Formula  Symmetry  Functional  Result
ZrCe2Sr3N6  C2/m, #12  DFT (r2SCAN)  electrons per atom (filled shells, Ce 5d) 1.7; band centre from the valence band top (filled shells, Ce 5d) -1.92 eV; electrons per atom (filled shells, Ce 4f) 0.9; band centre from the valence band top (filled shells, Ce 4f) -0.74 eV; electrons per atom (filled shells, Zr 4d) 2.2; band centre from the valence band top (filled shells, Zr 4d) -1.94 eV
C13H10N2O3  P-1, #2  r2SCAN+rVV10  electrons per atom (filled shells, N 2p) 2.8; band centre from the valence band top (filled shells, N 2p) -6.74 eV
In3Ag2PtY3  P-62m, #189  DFT (r2SCAN)  electrons per atom (filled shells, In 5s) 1.2; band centre from the Fermi level (filled shells, In 5s) -5.86 eV; electrons per atom (filled shells, In 5p) 2.4; band centre from the Fermi level (filled shells, In 5p) -2.44 eV
Hg7K2  P-3m1, #164  DFT (r2SCAN)  electrons per atom (filled shells, K 3p) 6.0; band centre from the Fermi level (filled shells, K 3p) -15.38 eV; electrons per atom (filled shells, Hg 5d) 10; band centre from the Fermi level (filled shells, Hg 5d) -7.43 eV
Sr3CaMn2Ti2O12  Cmm2  r2SCAN+U  electrons per atom (filled shells, Mn 3d) 4.8; band centre from the valence band top (filled shells, Mn 3d) -4.36 eV; electrons per atom (filled shells, Ti 3d) 2.0; band centre from the valence band top (filled shells, Ti 3d) -3.56 eV; electrons per atom (filled shells, O 2p) 5.1; band centre from the valence band top (filled shells, O 2p) -2.49 eV
YbSeO4  Cmcm, #63  DFT (r2SCAN)  electrons per atom (filled shells, Yb 5d) 0.8; band centre from the Fermi level (filled shells, Yb 5d) -7.05 eV; band centre from the Fermi level (filled shells, Yb 4f) -0.07 eV; electrons per atom (filled shells, Se 4p) 1.5; band centre from the Fermi level (filled shells, Se 4p) -9.66 eV
InNi2Er2  P4/mbm, #127  DFT (r2SCAN)  electrons per atom (filled shells, Er 5d) 2.2; band centre from the Fermi level (filled shells, Er 5d) -2.29 eV; electrons per atom (filled shells, Ni 3d) 8.9; band centre from the Fermi level (filled shells, Ni 3d) -1.77 eV; electrons per atom (filled shells, In 5s) 1.1; band centre from the Fermi level (filled shells, In 5s) -6.04 eV
Al5Pt3Ce  Pnma, #62  DFT (r2SCAN)  electrons per atom (filled shells, Al 3p) 2.1; band centre from the Fermi level (filled shells, Al 3p) -3.91 eV
Hf3Ni7As4  C2/m  DFT (r2SCAN)  electrons per atom (filled shells, As 4p) 3.9; band centre from the Fermi level (filled shells, As 4p) -5.28 eV
MnNi2Rh  I-4m2  DFT (r2SCAN)  electrons per atom (filled shells, Mn 3d) 5.6; band centre from the Fermi level (filled shells, Mn 3d) -2.90 eV; electrons per atom (filled shells, Ni 3d) 8.8; band centre from the Fermi level (filled shells, Ni 3d) -2.00 eV; electrons per atom (filled shells, Rh 4d) 8.4; band centre from the Fermi level (filled shells, Rh 4d) -3.01 eV
Ga4InZn3Ba2  P-4m2, #115  DFT (r2SCAN)  electrons per atom (filled shells, In 5p) 2.4; band centre from the Fermi level (filled shells, In 5p) -3.35 eV; electrons per atom (filled shells, Ga 4s) 1.5; band centre from the Fermi level (filled shells, Ga 4s) -5.92 eV; electrons per atom (filled shells, Ga 4p) 2.8; band centre from the Fermi level (filled shells, Ga 4p) -2.32 eV
Pt2LuSi2  I4/mmm, #139  DFT (r2SCAN)  electrons per atom (filled shells, Lu 5d) 2.2; band centre from the Fermi level (filled shells, Lu 5d) -3.40 eV; electrons per atom (filled shells, Lu 4f) 14; band centre from the Fermi level (filled shells, Lu 4f) -5.43 eV; electrons per atom (filled shells, Pt 5d) 9.0; band centre from the Fermi level (filled shells, Pt 5d) -4.48 eV
AlPd5Sc  P4/mmm, #123  DFT (r2SCAN)  electrons per atom (filled shells, Sc 3d) 1.7; band centre from the Fermi level (filled shells, Sc 3d) -2.43 eV; electrons per atom (filled shells, Pd 4d) 9.4; band centre from the Fermi level (filled shells, Pd 4d) -2.69 eV; electrons per atom (filled shells, Al 3p) 2.1; band centre from the Fermi level (filled shells, Al 3p) -3.02 eV
AcAl3B4O12  R32, #155  DFT (r2SCAN)  electrons per atom (filled shells, Al 3p) 0.7; band centre from the valence band top (filled shells, Al 3p) -4.84 eV; electrons per atom (filled shells, Ac 6d) 1.0; band centre from the valence band top (filled shells, Ac 6d) -3.47 eV; electrons per atom (filled shells, Ac 5f) 0.4; band centre from the valence band top (filled shells, Ac 5f) -3.03 eV
Eu2H3I  P-3m1, #164  DFT (r2SCAN)  electrons per atom (filled shells, I 5p) 5.2; band centre from the valence band top (filled shells, I 5p) -5.43 eV
IrRhCaAs2  I-4m2, #119  DFT (r2SCAN)  electrons per atom (filled shells, Rh 4d) 8.2; band centre from the Fermi level (filled shells, Rh 4d) -3.44 eV; electrons per atom (filled shells, Ir 5d) 7.9; band centre from the Fermi level (filled shells, Ir 5d) -3.70 eV; electrons per atom (filled shells, As 4s) 1.7; band centre from the Fermi level (filled shells, As 4s) -12.27 eV
KZn4P3O12  Pccn, #56  DFT (r2SCAN)  electrons per atom (filled shells, K 3p) 6.0; band centre from the valence band top (filled shells, K 3p) -10.57 eV; electrons per atom (filled shells, Zn 3d) 9.9; band centre from the valence band top (filled shells, Zn 3d) -4.11 eV; electrons per atom (filled shells, P 3p) 1.0; band centre from the valence band top (filled shells, P 3p) -5.14 eV
orthorhombic yttrium indium oxide  -  DFT (r2SCAN)  electrons per atom (filled shells, O 2p) 5.0; band centre from the valence band top (filled shells, O 2p) -1.74 eV
InTa4C2S  P-6m2, #187  DFT (r2SCAN)  electrons per atom (filled shells, C 2p) 3.3; band centre from the Fermi level (filled shells, C 2p) -5.54 eV; electrons per atom (filled shells, S 3p) 4.5; band centre from the Fermi level (filled shells, S 3p) -6.43 eV
CdAg2GeS4  I-42m, #121  DFT (r2SCAN)  electrons per atom (filled shells, Ge 4p) 2.1; electrons per atom (filled shells, S 3p) 4.8; band centre from the valence band top (filled shells, S 3p) -3.07 eV
La7Ca2  P-31m, #162  DFT (r2SCAN)  electrons per atom (filled shells, La 5d) 2.4; band centre from the Fermi level (filled shells, La 5d) -0.87 eV; electrons per atom (filled shells, La 4f) 0.1; band centre from the Fermi level (filled shells, La 4f) -0.65 eV
ZnPd8Mg2  P4/mmm, #123  DFT (r2SCAN)  electrons per atom (filled shells, Pd 4d) 9.5; band centre from the Fermi level (filled shells, Pd 4d) -2.48 eV; electrons per atom (filled shells, Zn 3d) 10; band centre from the Fermi level (filled shells, Zn 3d) -7.02 eV
InCd2Cs3Br8  P-3m1, #164  r2SCAN+rVV10  electrons per atom (filled shells, In 5p) 1.0; electrons per atom (filled shells, Br 4p) 5.6; band centre from the valence band top (filled shells, Br 4p) -2.45 eV
ZnCuYLa  F-43m, #216  DFT (r2SCAN)  electrons per atom (filled shells, Cu 3d) 9.7; band centre from the Fermi level (filled shells, Cu 3d) -2.97 eV; electrons per atom (filled shells, Zn 3d) 9.9; band centre from the Fermi level (filled shells, Zn 3d) -7.29 eV
rhombohedral barium bismuthate  -  DFT (r2SCAN)  electrons per atom (filled shells, Ba 5p) 5.9; band centre from the valence band top (filled shells, Ba 5p) -11.96 eV; electrons per atom (filled shells, Bi 6s) 1.4; band centre from the valence band top (filled shells, Bi 6s) -8.94 eV; electrons per atom (filled shells, Bi 6p) 1.2; band centre from the valence band top (filled shells, Bi 6p) -4.73 eV
Nd2Zn5Pb  Cmcm  DFT (r2SCAN)  electrons per atom (filled shells, Nd 5d) 2.7; band centre from the Fermi level (filled shells, Nd 5d) -1.94 eV; electrons per atom (filled shells, Zn 3d) 10; band centre from the Fermi level (filled shells, Zn 3d) -7.36 eV; electrons per atom (filled shells, Pb 6s) 1.6; band centre from the Fermi level (filled shells, Pb 6s) -9.01 eV
IrFrO3  P63/mmc, #194  DFT (r2SCAN)  electrons per atom (filled shells, Ir 5d) 6.4; band centre from the Fermi level (filled shells, Ir 5d) -4.64 eV; electrons per atom (filled shells, O 2p) 4.8; band centre from the Fermi level (filled shells, O 2p) -3.90 eV
Cu3NbO4  I-42m  DFT (r2SCAN)  electrons per atom (filled shells, Cu 3d) 9.7; band centre from the Fermi level (filled shells, Cu 3d) -1.11 eV; electrons per atom (filled shells, Nb 4d) 2.9; band centre from the Fermi level (filled shells, Nb 4d) -5.53 eV; electrons per atom (filled shells, O 2p) 5.0; band centre from the Fermi level (filled shells, O 2p) -5.80 eV
NiP3O9  P-1, #2  r2SCAN+U  electrons per atom (filled shells, Ni 3d) 8.1; band centre from the valence band top (filled shells, Ni 3d) -2.08 eV; electrons per atom (filled shells, P 3p) 1.1; band centre from the valence band top (filled shells, P 3p) -5.90 eV; electrons per atom (filled shells, O 2p) 5.0; band centre from the valence band top (filled shells, O 2p) -3.18 eV
CsZnPO4  Pnma  DFT (r2SCAN)  electrons per atom (filled shells, Cs 5p) 6.0; band centre from the valence band top (filled shells, Cs 5p) -6.40 eV; electrons per atom (filled shells, Zn 3d) 9.9; band centre from the valence band top (filled shells, Zn 3d) -3.86 eV; electrons per atom (filled shells, P 3p) 1.0; band centre from the valence band top (filled shells, P 3p) -4.85 eV
Ag5Sb  Amm2  DFT (r2SCAN)  electrons per atom (filled shells, Ag 4d) 9.9; band centre from the Fermi level (filled shells, Ag 4d) -4.81 eV; electrons per atom (filled shells, Sb 5s) 1.8; band centre from the Fermi level (filled shells, Sb 5s) -9.35 eV; electrons per atom (filled shells, Sb 5p) 3.7; band centre from the Fermi level (filled shells, Sb 5p) -3.68 eV
AlTi4AsN2  P-6m2, #187  DFT (r2SCAN)  electrons per atom (filled shells, Ti 3d) 2.8; band centre from the Fermi level (filled shells, Ti 3d) -2.71 eV; electrons per atom (filled shells, Al 3p) 2.3; band centre from the Fermi level (filled shells, Al 3p) -2.82 eV; electrons per atom (filled shells, As 4s) 1.6; band centre from the Fermi level (filled shells, As 4s) -11.89 eV